Compound & Symmetry & Method & Result \\
\hline
GaAs & - & PBE+D3(BJ) & conventional cell volume (8 atoms) 183.2 Å³ \\
D022 NbPd3 & I4/mmm & DFT (r2SCAN) & volume of the conventional unit cell (8 atoms) 122.1 Å³; volume per atom 15.27 Å³ \\